Calculated properties

amorphous tantalum tellurium oxide (Ta/(Ta+Te) = 0.35) by r²SCAN+rVV10 (remark: a learned potential made the glass) -> harmonic heat capacity (500 K) 0.391 J/(g K), harmonic heat capacity (600 K) 0.404 J/(g K)
a-Se-Si-Te (39 at.% Si and 11 at.% Te, balance Se) by r²SCAN+rVV10 (remark: a learned potential made the glass) -> harmonic heat capacity (500 K) 0.369 J/(g K), harmonic heat capacity (600 K) 0.374 J/(g K)
a-SiCaON (38.5 at.% Si, 3.3 at.% Ca, 14 at.% O and 44.2 at.% N) by r²SCAN+rVV10 (remark: a learned potential made the glass) -> harmonic heat capacity (100 K) 0.186 J/(g K), harmonic heat capacity (150 K) 0.336 J/(g K), harmonic heat capacity (200 K) 0.473 J/(g K), harmonic heat capacity (250 K) 0.593 J/(g K), harmonic heat capacity (300 K) 0.694 J/(g K), harmonic heat capacity (400 K) 0.845 J/(g K)
a-SiZrON (37.3 at.% Si, 2 at.% Zr, 24.9 at.% O and 35.8 at.% N) by r²SCAN+rVV10 (remark: a learned potential made the glass) -> harmonic heat capacity (100 K) 0.185 J/(g K), harmonic heat capacity (150 K) 0.329 J/(g K), harmonic heat capacity (200 K) 0.459 J/(g K), harmonic heat capacity (250 K) 0.573 J/(g K), harmonic heat capacity (300 K) 0.669 J/(g K), harmonic heat capacity (400 K) 0.814 J/(g K)